[r2SCAN meta-GGA] Hf4NbN4 (hafnium niobium nitride) in I4/m (remark: metallic, and in good metals electrons carry most of the heat): Pugh's ductility index (B/G) = 1.67, P-wave velocity V_P = 6.00 km/s, transverse wave speed c_T = 3.46 km/s, v_m = 3.85 km/s, θ_D = 492 K, lower limit of lattice thermal conductivity = 1.3 W/mK
[r2SCAN meta-GGA] Mg-Cu-Zn compound MgCu2Zn in Fm-3m (remark: metallic, and in good metals electrons carry most of the heat): Pugh's ductility index (B/G) = 2.56, P-wave velocity V_P = 4.84 km/s, transverse wave speed c_T = 2.45 km/s, v_m = 2.75 km/s, θ_D = 343 K, lower limit of lattice thermal conductivity = 0.95 W/mK
[r2SCAN meta-GGA] Ba-Mg-In compound BaMg2In in Cmcm (remark: metallic, and in good metals electrons carry most of the heat): Pugh's ductility index (B/G) = 1.65, P-wave velocity V_P = 3.73 km/s, transverse wave speed c_T = 2.16 km/s, v_m = 2.39 km/s, θ_D = 224 K, lower limit of lattice thermal conductivity = 0.44 W/mK
[r2SCAN meta-GGA] Sc4In3 in R-3 (remark: metallic, and in good metals electrons carry most of the heat): Pugh's ductility index (B/G) = 2.26, P-wave velocity V_P = 4.53 km/s, transverse wave speed c_T = 2.39 km/s, v_m = 2.67 km/s, θ_D = 281 K, lower limit of lattice thermal conductivity = 0.65 W/mK
[r2SCAN meta-GGA] Y-Pd-Sn compound Y2PdSn4 in Amm2 (remark: metallic, and in good metals electrons carry most of the heat): Pugh's ductility index (B/G) = 2.26, P-wave velocity V_P = 3.98 km/s, transverse wave speed c_T = 2.10 km/s, v_m = 2.35 km/s, θ_D = 239 K, lower limit of lattice thermal conductivity = 0.53 W/mK
[r2SCAN meta-GGA] Sc3MgN (scandium magnesium nitride) in C2/m (remark: metallic, and in good metals electrons carry most of the heat): Pugh's ductility index (B/G) = 1.83, P-wave velocity V_P = 6.52 km/s, transverse wave speed c_T = 3.67 km/s, v_m = 4.08 km/s, θ_D = 455 K, lower limit of lattice thermal conductivity = 1.1 W/mK
[r2SCAN meta-GGA] Nb-Pd-Au compound NbPd4Au3 in I4/mmm (remark: metallic, and in good metals electrons carry most of the heat): Pugh's ductility index (B/G) = 3.36, P-wave velocity V_P = 4.15 km/s, transverse wave speed c_T = 1.92 km/s, v_m = 2.16 km/s, θ_D = 254 K, lower limit of lattice thermal conductivity = 0.70 W/mK
[r2SCAN+rVV10] Na2ReBr6 (sodium rhenium bromide) in R-3: Pugh's ductility index (B/G) = 1.73, P-wave velocity V_P = 2.40 km/s, transverse wave speed c_T = 1.37 km/s, v_m = 1.53 km/s, θ_D = 149 K, lower limit of lattice thermal conductivity = 0.31 W/mK